monoclinic Fe2Te3S [Pm]
functional: r2SCAN
net spin moment (with spin-orbit coupling): 0.28 μB per formula unit

orthorhombic Sc5Bi3 [Pnma]
functional: r2SCAN
net spin moment (with spin-orbit coupling): 1.48 μB per formula unit